[r2SCAN + spin-orbit coupling] L10 FeNi (No. 123): Ni orbital moment for magnetization along the c axis = 0.039 Bohr magnetons, μ_orb of Ni (spins ∥ a) = 0.040 Bohr magnetons
[r2SCAN+rVV10] trigonal AcPtI (No. 164): n(Pt 5d) per atom summed over filled states = 9.0, occupied Pt 5d band center relative to the valence band maximum = -2.70 eV, n(Ac 6d) per atom summed over filled states = 1.9, n(Ac 5f) per atom summed over filled states = 0.4, occupied Ac 5f band center relative to the valence band maximum = -2.66 eV, n(I 5p) per atom summed over filled states = 5.2
[HSE06 + spin-orbit coupling] Sn3GeTe4 (R3m): thermopower S (undoped, T = 300 K) = 70 μV K⁻¹, thermopower S (undoped, T = 600 K) = 90 μV K⁻¹, thermopower S (undoped, T = 900 K) = 101 μV K⁻¹
[r2SCAN+rVV10] Ag2FeSnSe4 (Pmn21), (100) surface, ending in half a plane of Ag2Se2 over FeSnSe2: surface energy σ = 0.43 J/m^2
[r2SCAN and r2SCAN+rVV10] HgZn2Te3 (Cc): highest LO frequency of the IR-active modes = 199 cm⁻¹
[DFT (r2SCAN)] tialite (Al2TiO5): D_calc = 3.72 g/cm³, energy relative to the most stable decomposition products = 23 meV atom⁻¹, cohesive energy E_c = 6.55 eV atom⁻¹; vs experiment: density 3.67 g/cm³ (orthorhombic, 298 K)
[r2SCAN+rVV10] tetragonal BaSc2Sb2O (No. 123): n(Ba 5p) per atom summed over filled states = 6.0, barycentre of the filled part of the Ba 5p band referenced to the Fermi energy = -13.89 eV, n(Sc 3d) per atom summed over filled states = 1.6, barycentre of the filled part of the Sc 3d band referenced to the Fermi energy = -2.89 eV, n(Sb 5s) per atom summed over filled states = 1.7, barycentre of the filled part of the Sb 5s band referenced to the Fermi energy = -9.04 eV
[r2SCAN+rVV10] tetragonal Cd4TeSeS2 (No. 82): D_calc = 5.34 g/cm³, energy relative to the most stable decomposition products = 16 meV atom⁻¹, cohesive energy E_c = 2.77 eV atom⁻¹
[DFT (r2SCAN)] trigonal LaRhSbO6 (No. 149): V_zz(La) = -10.9 ×10²¹ V/m², quadrupole asymmetry parameter for lanthanum = 0.20, magnitude of the La quadrupole coupling constant = 54.3 MHz, highest La NQR frequency = 11.6 MHz, V_zz(Rh) = -18.6 ×10²¹ V/m², quadrupole asymmetry parameter for rhodium = 0.02
[DFT (r2SCAN)] CaBPO5 (P3121) (remark: signs depend on the cell's orientation): nonlinear optical coefficient d11 = 0.22 pm/V
[SevenNet-0 (machine-learned potential)] cubic MnRuNiAl (No. 216), [001] axis strained uniaxially by +2.25%: lowest optical phonon frequency at Γ (imaginary shown as negative) = 126.2 cm⁻¹
[DFT (r2SCAN)] orthorhombic AlHfBO5 (No. 19): formation energy per atom = -3.18 eV atom⁻¹
[DFT (PBEsol)] Fe2Mn5CoAl4 (I4mm) (remark: doubtful): compression modulus = 160 GPa
[r2SCAN+rVV10] nitronium nitrate (N2O5) (No. 194): theoretical bandgap energy = 1.64 eV
[DFT (r2SCAN)] Sr3W2O9 (C2/c): hole effective mass at 23° from the normal to the bc plane = 2.5 m_e, m* of holes at 23° from the c-axis = 5.2 m_e, hole mass along the b-axis = 6.2 m_e
[r2SCAN+rVV10] AgGeO3 (Pmma): mean atomic volume = 12.8 A^3/atom
[rev-vdW-DF2] monoclinic Zr2Pt2Te3Se5 (No. 6), [010] axis strained uniaxially by +1.6%: density of states N(E) averaged over approximately E_F ± 0.4 eV = 0.262 states/eV per atom, ΔE vs. the undeformed cell = 1.806 meV atom⁻¹, uniaxial stress (tension positive) = 1.464 GPa
[DFT (r2SCAN)] tetragonal Ti2In (No. 139): 11 component of the elastic stiffness tensor in Voigt notation = 125 GPa, 12 component of the elastic stiffness tensor in Voigt notation = 112 GPa, 13 component of the elastic stiffness tensor in Voigt notation = 85.9 GPa, 33 component of the elastic stiffness tensor in Voigt notation = 135 GPa, 44 component of the elastic stiffness tensor in Voigt notation = 103 GPa, 66 component of the elastic stiffness tensor in Voigt notation = 78.1 GPa
[DFT (r2SCAN)] RbMgAlF6 (Imma): average net Bader charge per Rb atom = 0.94 e, average net Bader charge per Mg atom = 1.80 e, average net Bader charge per Al atom = 2.64 e, average net Bader charge per F atom = -0.90 e
[r2SCAN with HSE06 band edges] orthorhombic Ca2BiO2(AsO4) (No. 36), Bi_Ca defect (remark: further charges may be stable): ZPL for capture of a valence-band hole (initial charge state -1) = 2.79 eV, classical activation barrier to radiationless hole capture at a centre of charge -1 = 0.07 eV
[DFT (r2SCAN)] E-type Ho2Si2O7 (No. 62) (remark: without LO-TO splitting): highest-frequency Γ mode without LO–TO splitting = 1053 cm⁻¹
[r2SCAN+rVV10] orthorhombic Ba2SnBi3 (No. 62): first-neighbor distance r(Sn–Bi) = 3.00 Å, shortest Bi–Bi bond length = 3.18 Å, first-neighbor distance r(Ba–Bi) = 3.58 Å
[BLYP] cubic Ti6PdSb (No. 200), Ni_Pd defect, 1 out of 4: density of states N(E) averaged over approximately E_F ± 0.4 eV = 1.202 states/eV per atom
[DFT (r2SCAN)] tetragonal Hf2CrPd (No. 123): Curie temp. = 492 K, magnetic transition temperature (MFA) = 710 K, Curie–Weiss θ = 710 K, magnon band width = 553 meV
[r2SCAN+U+rVV10] triclinic TlPbMnCl6 (No. 1): mean Tl Bader volume = 28.7 Å3, mean Pb Bader volume = 25.8 Å3, mean Mn Bader volume = 9.6 Å3, mean Cl Bader volume = 27.4 Å3
[r2SCAN+rVV10 with HSE06 band edges] Pt(110)/trigonal La2O3(0001) stack, fit 3 (remark: this method failed a lab check: a barrier's change between two metals on one substrate): Schottky barrier Φ_n = 2.85 eV, Schottky barrier Φ_p = 2.42 eV
[DFT (r2SCAN)] rhombohedral Rb2PaU3O12 (No. 166): U magnetic moment = 0.30 Bohr magnetons
[DFT (r2SCAN)] CdI3 (C2), Cl substituting for I (site 2 of 4), 1 in 36: substitution energy E_sub = 0.24 eV
[DFT (r2SCAN)] hexagonal Pt2Zn3Ge2 (No. 194): n(Pt 5d) per atom summed over filled states = 9.1, barycentre of the filled part of the Pt 5d band referenced to the Fermi energy = -3.98 eV, n(Zn 3d) per atom summed over filled states = 10, barycentre of the filled part of the Zn 3d band referenced to the Fermi energy = -7.69 eV, n(Ge 4s) per atom summed over filled states = 1.6, barycentre of the filled part of the Ge 4s band referenced to the Fermi energy = -8.55 eV
[B1WC] trigonal Si20C19Br (No. 156) (remark: doubtful): largest local spin magnetic moment μ_spin = 0.090 Bohr magnetons
[DFT (r2SCAN)] monoclinic La3Ag4Ga2 (No. 12): compression modulus = 60 GPa
[r2SCAN+rVV10] P42/mnm RuO2(110) on P4/nmm LaSF(001) (remark: this method failed a lab check: work of separation): ideal work of separation (W_sep) = 1.06 J/m^2